First-principles data

Ba3La4O9 [R3] / HSE06 / static permittivity 30.3
MnMo<sub>2</sub>S<sub>4</sub> [C2/m, No. 12] / r²SCAN and HSE06 / static permittivity 16.0
CaMg<sub>2</sub>Hg<sub>3</sub>O<sub>6</sub> [C2/m, No. 12] / r²SCAN / static permittivity 8.0
ZrTiPt<sub>2</sub>Si<sub>2</sub> [P-4m2, No. 115] / N12 (remark: doubtful) / static permittivity 21.7
lanthanum chromate(V) [P2<sub>1</sub>/c, No. 14] / r²SCAN+U and HSE06 / static permittivity 16.7
β-NbNO / r²SCAN / static permittivity 29.8
Ba<sub>2</sub>Mg<sub>2</sub>CuP<sub>3</sub> [P6<sub>3</sub>/mmc, No. 194] / r²SCAN / static permittivity 16.5
LiAgGeO<sub>3</sub> [P2<sub>1</sub>2<sub>1</sub>2<sub>1</sub>, No. 19] / PBEsol (remark: doubtful) / static permittivity 10.8